{"formula": "Zr3Ag4Zn2(101)", "sg": "Cccm", "xc": "r²SCAN+rVV10", "workfunction [eV]": 4.1}
{"formula": "W2RuNi(100)", "sg": "I4/mmm", "case": "d_slab = 7.6 Å", "xc": "PBEsol", "workfunction [eV]": 4.7}
{"formula": "LiCuGe(11-22)", "sg": "P-6m2", "xc": "r2SCAN", "workfunction [eV]": 4.0}
{"formula": "CoV3N4(10-10)", "sg": "P6_3/mmc", "xc": "r2SCAN", "workfunction [eV]": 4.9}
{"formula": "Fe5Al4Si(101)", "sg": "P4/mmm", "case": "d_slab = 5.5 Å", "xc": "r2SCAN", "workfunction [eV]": 4.0}
{"formula": "Fe7Ru2Si9(01-16)", "sg": "P-3m1", "case": "NM calculation", "xc": "r2SCAN", "workfunction [eV]": 5.0}
{"formula": "211 MAX phase Ta2AlC(10-11)", "case": "half a plane of C termination above Al", "xc": "r2SCAN", "workfunction [eV]": 4.4}
{"formula": "ScHfN2(101)", "sg": "C2/m", "xc": "r2SCAN", "workfunction [eV]": 1.8}
{"formula": "monoclinic Pt3Si(110)", "case": "Pt termination above Pt2Si", "xc": "r2SCAN", "workfunction [eV]": 5.4}
{"formula": "Hf2ZrSb(010)", "sg": "Cmcm", "xc": "r2SCAN", "workfunction [eV]": 3.2}
{"formula": "Sc3Ru2Ir(10-10)", "sg": "P-3m1", "case": "d_slab = 3.9 Å", "xc": "vdW-DF", "workfunction [eV]": 2.1}
{"formula": "elemental antimony(010)", "sg": "Imma", "xc": "r²SCAN+D4", "workfunction [eV]": 4.2, "experimental value": "Sb (rhombohedral, R-3m): work function 4.6 eV"}
{"formula": "Y5Ru2", "sg": "C2/c", "case": "(100) surface", "xc": "r2SCAN", "workfunction [eV]": 2.6}
{"formula": "CoPt2Cu2(11-20)", "sg": "R3m", "case": "d_slab = 6.7 Å", "xc": "r2SCAN", "workfunction [eV]": 4.7}
{"formula": "PtZnGe", "sg": "F-43m", "case": "(110) surface", "xc": "r²SCAN+rVV10", "workfunction [eV]": 4.7}
{"formula": "RuRh2Pt(100)", "sg": "I-4m2", "case": "d_slab = 7.6 Å", "xc": "HSE03", "workfunction [eV]": 5.3}
{"formula": "Ir4CuAl5", "sg": "P4/mmm", "case": "(110) surface, 6.3 Å film", "xc": "HSE06", "workfunction [eV]": 5.0}
{"formula": "C15 yttrium dialuminide(111)", "case": "half a plane of Y termination above 3 Al", "xc": "r2SCAN", "workfunction [eV]": 2.6}
{"formula": "Ti3O2(10-11)", "sg": "R-3c", "xc": "r2SCAN", "workfunction [eV]": 2.9}
{"formula": "BaLa5Te8", "sg": "I-4", "case": "(100) surface, ending in half a plane of Te over BaLa", "xc": "r²SCAN+rVV10", "workfunction [eV]": 2.8}
{"formula": "MgTi3Zn4(010)", "sg": "Pmmm", "case": "MgTiZn2 termination above Ti2Zn2", "xc": "r2SCAN", "workfunction [eV]": 4.1}
{"formula": "PtAu2Sn4(20-1)", "sg": "C2/m", "xc": "r²SCAN+rVV10", "workfunction [eV]": 4.4}
{"formula": "TaFeP(001)", "sg": "Pnma", "case": "Fe termination above P", "xc": "r2SCAN", "workfunction [eV]": 4.2}
{"formula": "epsilon-Cu3Sn(010)", "sg": "Pmmn", "case": "2 Cu termination above CuSn", "xc": "r2SCAN", "workfunction [eV]": 4.5}
{"formula": "W2Mo(113)", "sg": "Fmmm", "xc": "r2SCAN", "workfunction [eV]": 4.8}
{"formula": "MnIr5Al4", "sg": "P4/mmm", "case": "(100) surface, ending in 5 Ir over MnAl4", "xc": "r2SCAN", "workfunction [eV]": 4.7}
{"formula": "Fe2Co", "sg": "I4/mmm", "case": "(116) surface", "xc": "r2SCAN", "workfunction [eV]": 4.1}
{"formula": "Sr2Ca3LaCu2Zn4Si6(132)", "sg": "C2/m", "xc": "r2SCAN", "workfunction [eV]": 3.6}
{"formula": "Mg4Pt2Ga3", "case": "(100) slab, about 14 Å thick, orientation given in the ordered crystal's axes, with indium in place of the outermost magnesium", "xc": "rVV10", "workfunction [eV]": 4.4}
{"formula": "Ba2TaO4(001)", "sg": "I4/mmm", "case": "d_slab = 13.3 Å", "xc": "MGGAC", "workfunction [eV]": 2.8}
{"formula": "Ta2Mo(110)", "sg": "I4/mmm", "xc": "r2SCAN", "workfunction [eV]": 4.7}
{"formula": "Y3ZnAl2(100)", "sg": "P4/mmm", "case": "3 Y termination above ZnAl2", "xc": "r2SCAN", "workfunction [eV]": 3.2}